Q: What does DFT-r2SCAN give for KZnBP2O8 (No. 15)?
A: The mean Bader basin volume V_Bader of K is 20.2 Å^3, the mean Bader basin volume V_Bader of Zn is 10.9 Å^3, the mean Bader basin volume V_Bader of B is 1.1 Å^3, the mean Bader basin volume V_Bader of P is 2.8 Å^3 and the mean Bader basin volume V_Bader of O is 16.1 Å^3.

Task: estimate the r2SCAN+rVV10 result for CuS2Cl (No. 14).
Answer: mean Bader basin volume V_Bader of Cu 13.4 Å^3, mean Bader basin volume V_Bader of S 22.1 Å^3 and mean Bader basin volume V_Bader of Cl 27.9 Å^3

Q: What does DFT-r2SCAN give for Ca2Cu4AgGe3 (No. 115)?
A: The mean Bader basin volume V_Bader of Ca is 13.8 Å^3, the mean Bader basin volume V_Bader of Cu is 16.0 Å^3, the mean Bader basin volume V_Bader of Ag is 20.2 Å^3 and the mean Bader basin volume V_Bader of Ge is 21.5 Å^3.

Task: estimate the DFT-r2SCAN result for SrHfPt (No. 129).
Answer: mean Bader basin volume V_Bader of Sr 22.8 Å^3, mean Bader basin volume V_Bader of Hf 16.9 Å^3 and mean Bader basin volume V_Bader of Pt 41.8 Å^3

Task: estimate the r2SCAN+rVV10 result for Cs2PbBr2F2 (No. 139).
Answer: mean Bader basin volume V_Bader of Cs 35.9 Å^3, mean Bader basin volume V_Bader of Pb 22.3 Å^3, mean Bader basin volume V_Bader of Br 42.6 Å^3 and mean Bader basin volume V_Bader of F 16.8 Å^3

Task: estimate the r2SCAN+U result for CuMnP2O7 (C2).
Answer: mean Bader basin volume V_Bader of Cu 10.2 Å^3, mean Bader basin volume V_Bader of Mn 10.4 Å^3, mean Bader basin volume V_Bader of P 2.7 Å^3 and mean Bader basin volume V_Bader of O 13.8 Å^3

Q: What does r2SCAN+rVV10 give for Na4Sc3UTe8 (No. 166)?
A: The mean Bader basin volume V_Bader of Na is 10.0 Å^3, the mean Bader basin volume V_Bader of Sc is 12.2 Å^3, the mean Bader basin volume V_Bader of U is 23.2 Å^3 and the mean Bader basin volume V_Bader of Te is 46.7 Å^3.

Q: What does r2SCAN+rVV10 give for B1 PbTe?
A: The mean Bader basin volume V_Bader of Pb is 27.7 Å^3 and the mean Bader basin volume V_Bader of Te is 40.7 Å^3.

Q: What does DFT-r2SCAN give for Gd2(CO3)3 (No. 199)?
A: The mean Bader basin volume V_Bader of Gd is 14.5 Å^3, the mean Bader basin volume V_Bader of C is 3.3 Å^3 and the mean Bader basin volume V_Bader of O is 15.3 Å^3.

Task: estimate the r2SCAN+rVV10 result for Dy-BTC (C9H3DyO6).
Answer: mean Bader basin volume V_Bader of Dy 13.8 Å^3, mean Bader basin volume V_Bader of H 6.0 Å^3, mean Bader basin volume V_Bader of C 9.0 Å^3 and mean Bader basin volume V_Bader of O 16.1 Å^3

Task: estimate the DFT-r2SCAN result for HfTa2Co9 (R-3m).
Answer: mean Bader basin volume V_Bader of Hf 13.5 Å^3, mean Bader basin volume V_Bader of Ta 14.7 Å^3 and mean Bader basin volume V_Bader of Co 12.2 Å^3

Q: What does DFT-r2SCAN give for Pd2PtBi4 (R-3m)?
A: The mean Bader basin volume V_Bader of Pd is 20.3 Å^3, the mean Bader basin volume V_Bader of Pt is 23.2 Å^3 and the mean Bader basin volume V_Bader of Bi is 26.6 Å^3.

Task: estimate the DFT-r2SCAN result for Au2AgIn (No. 225).
Answer: mean Bader basin volume V_Bader of Au 20.8 Å^3, mean Bader basin volume V_Bader of Ag 16.2 Å^3 and mean Bader basin volume V_Bader of In 16.0 Å^3

Task: estimate the r2SCAN+rVV10 result for C9H5F3Hg (No. 19).
Answer: mean Bader basin volume V_Bader of Hg 27.2 Å^3, mean Bader basin volume V_Bader of C 11.6 Å^3, mean Bader basin volume V_Bader of H 6.6 Å^3 and mean Bader basin volume V_Bader of F 15.0 Å^3

Task: estimate the r2SCAN+U+rVV10 result for TiGe2F8 (No. 12).
Answer: mean Bader basin volume V_Bader of Ti 6.5 Å^3, mean Bader basin volume V_Bader of Ge 16.6 Å^3 and mean Bader basin volume V_Bader of F 14.5 Å^3

Task: estimate the r2SCAN+rVV10 result for Sr2CeNpAs4 (No. 10).
Answer: mean Bader basin volume V_Bader of Sr 19.8 Å^3, mean Bader basin volume V_Bader of Ce 20.7 Å^3, mean Bader basin volume V_Bader of Np 21.8 Å^3 and mean Bader basin volume V_Bader of As 35.6 Å^3

Q: What does DFT-r2SCAN give for Am3SbO3 (No. 12)?
A: The mean Bader basin volume V_Bader of Am is 20.5 Å^3, the mean Bader basin volume V_Bader of Sb is 37.8 Å^3 and the mean Bader basin volume V_Bader of O is 14.1 Å^3.

Q: What does r2SCAN+rVV10 give for Rb3UNp2Se6 (C2/m)?
A: The mean Bader basin volume V_Bader of Rb is 28.6 Å^3, the mean Bader basin volume V_Bader of U is 22.9 Å^3, the mean Bader basin volume V_Bader of Np is 22.6 Å^3 and the mean Bader basin volume V_Bader of Se is 38.3 Å^3.

Task: estimate the r2SCAN+U+rVV10 result for BiFe2Si2O9 (No. 1).
Answer: mean Bader basin volume V_Bader of Bi 21.8 Å^3, mean Bader basin volume V_Bader of Fe 7.2 Å^3, mean Bader basin volume V_Bader of Si 2.7 Å^3 and mean Bader basin volume V_Bader of O 14.7 Å^3

Q: What does DFT-r2SCAN give for Cu7Au3Ga4 (C2/m)?
A: The mean Bader basin volume V_Bader of Cu is 12.1 Å^3, the mean Bader basin volume V_Bader of Au is 19.7 Å^3 and the mean Bader basin volume V_Bader of Ga is 13.1 Å^3.

Q: What does DFT-r2SCAN give for TiRuSi (No. 62)?
A: The mean Bader basin volume V_Bader of Ti is 10.1 Å^3, the mean Bader basin volume V_Bader of Ru is 19.4 Å^3 and the mean Bader basin volume V_Bader of Si is 13.8 Å^3.

Q: What does r2SCAN+rVV10 give for SnCO3 (Pnma)?
A: The mean Bader basin volume V_Bader of Sn is 22.3 Å^3, the mean Bader basin volume V_Bader of C is 3.1 Å^3 and the mean Bader basin volume V_Bader of O is 14.3 Å^3.

Q: What does DFT-r2SCAN give for HoFe2B2 (I4/mmm)?
A: The mean Bader basin volume V_Bader of Ho is 13.7 Å^3, the mean Bader basin volume V_Bader of Fe is 10.9 Å^3 and the mean Bader basin volume V_Bader of B is 11.2 Å^3.

Task: estimate the r2SCAN+rVV10 result for PtTiSe4 (No. 10).
Answer: mean Bader basin volume V_Bader of Pt 17.4 Å^3, mean Bader basin volume V_Bader of Ti 9.6 Å^3 and mean Bader basin volume V_Bader of Se 26.4 Å^3